{"formula": "Bi₃AsS₆", "sg": "Cmc2₁", "xc": "r2SCAN+rVV10", "electron effective mass [m_0]": 0.76}
{"formula": "Ba₃Te₂Se", "sg": "Immm", "xc": "r2SCAN+rVV10", "ΔE(VB1–VB2) [eV]": 0.00}
{"formula": "PdAg", "sg": "P-6m2", "xc": "r²SCAN", "spectral reflectance R(λ) at 450 nm [%]": 54, "spectral reflectance R(λ) at 550 nm [%]": 52, "spectral reflectance R(λ) at 633 nm [%]": 58, "spectral reflectance R(λ) at 650 nm [%]": 58}
{"formula": "La2ZnNiO6", "sg": "C2/m", "xc": "r2SCAN+U", "per-atom electron population of the occupied Ni(3d) states": 8.0, "occupied Ni 3d band center relative to the valence band maximum [eV]": -3.53, "per-atom electron population of the occupied O(2p) states": 4.9, "occupied O 2p band center relative to the valence band maximum [eV]": -2.25}
{"formula": "V-Co-Al compound VCo₃Al₂", "sg": "P4/mmm", "case": "uniaxial [001] strain of -2.4%", "xc": "PET-OMat-S (machine-learned potential)", "V/N [Å³ per atom]": 11.8}
{"formula": "LaPtCl (lanthanum platinum chloride)", "sg": "R3̄m", "xc": "r2SCAN+rVV10", "electron effective mass [m_0]": 3.90}
{"formula": "Y-Pt-Zn compound Y₅PtZn₄", "sg": "P4/mmm", "xc": "r²SCAN", "unscreened intraband plasma energy [eV]": 3.81, "minimum unscreened ħω_p over polarizations [eV]": 3.08, "lowest-energy plasmon [eV]": 12.49, "plasmonic quality factor −ε_1/ε_2 at 633 nm": 0.03, "opaque-surface solar absorptance α_sol [%]": 45, "visible transmittance T_vis at a film thickness of 10 nm [%]": 31}
{"formula": "8H-ZnS", "case": "Zn self-interstitial, under the most favorable growth conditions for the defect", "xc": "r2SCAN with HSE06 band edges", "remark": "further charges may be stable", "ΔH_f (E_F = E_VBM + E_g/2) [eV]": 2.10}
{"formula": "In7Cr9S24", "sg": "Cm", "case": "(010) surface, ending in In over 2 S, InCr2S4, 2 S, Cr and CrS, from the bulk band edges", "xc": "r²SCAN", "valence band maximum below the vacuum level [eV]": 5.74}
{"formula": "RuCo2PtAl4", "sg": "C2/m", "xc": "MS-PBEl", "electronic DOS in a window of about ±0.4 eV centered on the Fermi energy [states/eV per atom]": 0.325}
{"formula": "Sm2O2(CN2)", "sg": "P-3m1", "case": "N vacancy", "xc": "HSE", "remark": "further charges may be stable; 4f levels left out", "E(-2/-3) - E_VBM [eV]": 4.92, "E_CBM - E(-2/-3) [eV]": 0.13}
{"formula": "Ga₃AlAsSb₃", "sg": "Pmm2", "case": "+2.4% (100) biaxial strain, out-of-plane dimension fixed", "xc": "r²SCAN", "strain-induced change in total energy [meV atom⁻¹]": 13.32, "avg. in-plane stress (+ = tension) [GPa]": 3.085}
{"formula": "SnInWOx glass (Sn:In:W = 51:41:8)", "xc": "r2SCAN+rVV10", "remark": "a learned potential made the glass", "mass per unit volume [g cm⁻³]": 6.71}
{"formula": "Rh-Au compound RhAu₈", "sg": "I4/mmm", "xc": "r²SCAN", "V/N [Å³ per atom]": 17.1}
{"formula": "CsTl₂SF", "sg": "P2₁/m", "xc": "r2SCAN+rVV10 shifted to the HSE06 gap", "static index of refraction (electronic only)": 2.45, "electronic contribution to the dielectric constant": 6.00, "refractive index at a wavelength of 589 nm": 2.87, "birefringence Δn at long wavelengths": 0.384, "birefringence at 589 nm": 0.815, "direct optical absorption onset E_onset at 1 μm⁻¹ [eV]": 1.97}
{"formula": "Ca4SnN4", "sg": "P-1", "xc": "PET-OMat-S (machine-learned potential)", "incompressibility [GPa]": 84}
{"formula": "Y-Ru-Al compound Y₂RuAl", "sg": "P4/mmm", "xc": "r²SCAN", "absorptive part of the interband relative permittivity at 3 eV": 16, "absorptive part of the interband relative permittivity at 5 eV": 7.8}
{"formula": "Cs₂CoF₅ (cesium cobalt fluoride)", "sg": "P4/mmm", "xc": "r2SCAN+rVV10", "calculated E_gap [eV]": 0.00}
{"formula": "Cu2ZnSi", "sg": "R3m", "xc": "r²SCAN", "real part of the relative permittivity at 633 nm": -24, "imaginary part of the relative permittivity at 633 nm": 23}
{"formula": "Na₃Co(NO₂)₆", "sg": "R3̄", "xc": "r2SCAN+U", "remark": "without LO-TO splitting", "highest phonon wavenumber at q = 0 (without LO–TO splitting) [cm⁻¹]": 1509}
{"formula": "CePt₂Ge₂ (cerium platinum germanide)", "sg": "P4/nmm", "xc": "r²SCAN", "normalized volume derivative of the magnetic moment, (V/M)(dM/dV)": 0.75, "bulk modulus [GPa]": 134}
{"formula": "CoSn", "sg": "P213", "case": "(110) surface, no spin", "xc": "GGA-PBEsol", "vacuum work function [eV]": 4.55}
{"formula": "TiNb(PO4)3", "sg": "R3c", "xc": "r²SCAN", "remark": "without LO-TO splitting", "highest phonon wavenumber at q = 0 (without LO–TO splitting) [cm⁻¹]": 1277}
{"formula": "Ca2VWO6", "sg": "P21/c", "xc": "r²SCAN", "incompressibility [GPa]": 167}
{"formula": "MgCo₆GaC₂ (magnesium cobalt gallium carbide)", "sg": "Fm3̄m", "case": "ferromagnetic", "xc": "GGA-PBEsol", "cell length a [angstrom]": 7.410, "theoretical density [g cm⁻³]": 7.699, "mean nearest-neighbour distance [angstrom]": 2.006}
{"formula": "Mg3Cu8Ag", "sg": "P3m1", "xc": "r²SCAN", "absorptive part of the interband relative permittivity at 3 eV": 6.3, "absorptive part of the interband relative permittivity at 5 eV": 3.7}
{"formula": "La-Rh-Zn compound La₆RhZn", "sg": "I4/mmm", "xc": "r²SCAN", "plasma frequency [eV]": 2.75, "Fermi-surface rms average of v_F [×10⁵ m/s]": 3.21, "ρ_0 × λ [×10⁻¹⁶ Ω m²]": 22.3, "lowest free-carrier plasma energy [eV]": 1.03, "maximum plasma energy ħω_p [eV]": 3.29, "product of resistivity and electron mean free path along the most favourable axis [×10⁻¹⁶ Ω m²]": 15.8}
{"formula": "La-Ni-Ir-Al compound LaNiIr₂Al₄", "sg": "R3̄m", "xc": "r²SCAN", "absorptive part of the interband relative permittivity at 0.5 eV": 52, "absorptive part of the interband relative permittivity at 0.75 eV": 55, "absorptive part of the interband relative permittivity at 1 eV": 39, "absorptive part of the interband relative permittivity at 1.25 eV": 28, "absorptive part of the interband relative permittivity at 1.5 eV": 20, "absorptive part of the interband relative permittivity at 2 eV": 16}
{"formula": "Ba₂SrGa₂Si₂ (barium strontium gallium silicide)", "sg": "Immm", "xc": "r²SCAN", "spectral reflectance R(λ) at 450 nm [%]": 45, "spectral reflectance R(λ) at 550 nm [%]": 38, "spectral reflectance R(λ) at 633 nm [%]": 42, "spectral reflectance R(λ) at 650 nm [%]": 42}
{"formula": "CsBeBrCl₂", "sg": "Cc", "case": "uniaxial [100] strain of +2.4%", "xc": "r2SCAN+D3(BJ)", "lowest zone-center optical phonon frequency (negative if imaginary) [cm⁻¹]": 36.35, "direction-averaged optical dielectric constant": 2.654, "polarization-averaged long-wavelength refractive index": 1.629}
{"formula": "Yb-Rh-In compound YbRhIn₂", "sg": "Cmcm", "xc": "r²SCAN", "remark": "metallic, and in good metals electrons carry most of the heat", "Pugh ratio (K/G)": 2.75, "longitudinal wave velocity [km s⁻¹]": 3.56, "transverse speed of sound [km s⁻¹]": 1.76, "Debye velocity [km s⁻¹]": 1.98, "characteristic Debye temperature Θ [K]": 211, "minimum lattice contribution to the thermal conductivity [W/(m K)]": 0.51}
{"formula": "Fr2RbZnF6", "sg": "Fm-3m", "xc": "r²SCAN", "EFG V_zz (Fr) [×10²¹ V/m²]": 0.00, "EFG V_zz (Rb) [×10²¹ V/m²]": 0.00, "EFG V_zz (Zn) [×10²¹ V/m²]": 0.00, "EFG V_zz (F) [×10²¹ V/m²]": 12.1, "electric field gradient asymmetry η at the fluorine nucleus": 0.00}